Calculated properties

With r2SCAN+rVV10, we obtain for Rb2PdI4 (space group P4/mmm) a hole effective mass in the ab plane of 0.63 m_0 and a c-axis hole effective mass of 5.5 m_0.
Calculations on post-perovskite CaPtO3 with DFT (r2SCAN) yield a c-axis hole effective mass of 1.0 m_0, an effective mass of holes in the a direction of 5.9 m_0 and a hole effective mass along b of 26 m_0.
With DFT (r2SCAN), we obtain for YIrH6 (yttrium iridium hydride) (space group R-3m) a hole effective mass in the ab plane of 0.40 m_0 and a c-axis hole effective mass of 0.32 m_0.
With r2SCAN+U, we obtain for ZnFeGe2O6 (space group P21/c) a c-axis hole effective mass of 33 m_0.
Calculations on FrPaCl6 (space group R-3m) with r2SCAN+rVV10 yield a hole effective mass in the ab plane of 3.0 m_0 and a c-axis hole effective mass of 2.7 m_0.
Calculations on KMnO2 (space group P21/m) with r2SCAN+U yield a hole effective mass along b of 8.2 m_0.
With DFT (r2SCAN), we obtain for Pr2O2(CN2) (space group P-3m1) a hole effective mass in the ab plane of 3.6 m_0 and a c-axis hole effective mass of 2.3 m_0.
With DFT (r2SCAN), we obtain for AgSiF5 (space group C2/c) a c-axis hole effective mass of 28 m_0.
With r2SCAN+rVV10, we obtain for AgCm2Cl8 (space group C2/m) a hole effective mass along b of 2.6 m_0 and a hole eff. mass (14° from c) of 9.4 m_0.
With DFT (r2SCAN), we obtain for K2Cu3P4O12F4 (space group P21/c) a hole effective mass along b of 1.9 m_0.
Calculations on NaBa2Al2H11 (sodium barium aluminum hydride) (space group I4/mmm) with DFT (r2SCAN) yield a hole effective mass in the ab plane of 0.80 m_0 and a c-axis hole effective mass of 1.8 m_0.
With DFT (r2SCAN), we obtain for Fr3Y(AsO4)2 (space group P-3m1) a hole effective mass in the ab plane of 8.8 m_0 and a c-axis hole effective mass of 4.1 m_0.
Calculations on Cs(UO2)2(C2O4)2(OH)·H2O (space group P21/m) with r2SCAN+U yield an effective mass of holes in the [10−1] direction of 1.4 m_0 and a hole effective mass along b of 10 m_0.
Calculations on Li2V2(PO4)3 (space group P21/c) with r2SCAN+U yield a hole effective mass along b of 7.0 m_0 and a hole eff. mass (5° from c) of 31 m_0.
With r2SCAN+rVV10, we obtain for Ba3Th2ZrAs6 (barium thorium zirconium arsenide) (space group C2/m) an effective mass of holes in the a direction of 0.35 m_0, a hole effective mass along b of 0.36 m_0 and an out-of-plane hole effective mass (⊥ ab) of 0.70 m_0.
With DFT (r2SCAN), we obtain for Ba3Y2WO9 (barium yttrium tungsten oxide) (space group P-3m1) a hole effective mass in the ab plane of 1.5 m_0 and a c-axis hole effective mass of 8.3 m_0.